* ZrTi$_2$Pd$_4$As$_4$ in Pm, #6: r2SCAN meta-GGA C$_{11}$ 163 GPa, C$_{12}$ 104 GPa, C$_{13}$ 96.2 GPa, C$_{22}$ 198 GPa, C$_{23}$ 120 GPa, C$_{33}$ 244 GPa
* (001) YNiIn$_2$ surface in Cmcm, #63, outermost layer In, subsurface YNi: r2SCAN meta-GGA isotropic part of the surface stress tensor (positive for tension) 2.0 N/m
* KAuS in Cmcm, #63: r²SCAN+rVV10 shear modulus 10.5 GPa, Young's modulus E 27.2 GPa, Poisson's ratio 0.30, density 5.65 g/cm³, bulk modulus under hydrostatic loading 21.1 GPa, elastic anisotropy index Aᵁ 2.3
* Cu2GaAlSe4 in I-42m, Al vacancy, in the growth that favours it most: r²SCAN with HSE06 band edges defect formation energy ΔH$_D$,q (q = -3, E$_F$ = E$_V$) 3.66 eV
* InAs$_3$O$_9$ in Cc, #9: r2SCAN meta-GGA electron Fröhlich coupling constant 2.03, E$_b$ (electron polaron) 120 meV, polaron mass for electrons 0.70 mₑ, dimensionless Fröhlich hole–phonon coupling constant 5.36, polaron binding energy for holes 334 meV, mean polar LO phonon energy 57 meV
* double perovskite Ca$_2$LuNbO$_6$, absolute temperature 300 K: r2SCAN meta-GGA κ$_L$ along a in a single 100 nm grain 2.4 W/(m K), grain-interior phonon thermal conductivity parallel to b at 100 nm grain size 2.3 W/(m K), lattice thermal conductivity along the c axis within a single 100 nm grain 2.4 W/(m K)
* Y$_6$Ag$_5$Ga in Cmmm, #65: r2SCAN meta-GGA Y 4d PDOS at E$_F$ (states/eV/Y atom) 0.73, Ag 4d PDOS at E$_F$ (states/eV/Ag atom) 0.051, Ga 4s PDOS at E$_F$ (states/eV/Ga atom) 0.018, Ga 4p PDOS at E$_F$ (states/eV/Ga atom) 0.55
* Hg$_2$PdPuO$_6$ in C2/m, #12: r2SCAN meta-GGA highest spin moment in any atom-centred sphere 2.00 μB
* Sn$_2$HfS$_6$, two-dimensional crystal, lattice fixed to that of Sn$_2$PtS$_6$: r2SCAN meta-GGA E$_{vac}$ − E$_{VBM}$ 6.9 eV
* TiW5Cr6 in Immm: r2SCAN meta-GGA C$_{11}$ 413 GPa, C$_{12}$ 152 GPa, C$_{13}$ 224 GPa, C$_{22}$ 481 GPa, C$_{23}$ 154 GPa, C$_{33}$ 413 GPa
* Sr$_2$Si$_3$O$_8$ in P2$_1$/c, #14: r²SCAN0 computed minimum direct band gap 7.44 eV, density 3.53 g/cm³, formation energy with respect to competing phases 22 meV/atom
* D03 LaMg$_3$(111)/antifluorite Na$_2$O(111) interface: r²SCAN+rVV10 with HSE06 band edges (remark: this method failed a lab check: a barrier's change between two metals on one substrate) electron Schottky barrier 0.07 eV, hole Schottky barrier 3.52 eV